compound	symmetry	system	functional	work function Φ [eV]
AgNiZr4 (101)	No. 124	4.1 Å film	r²SCAN	3.56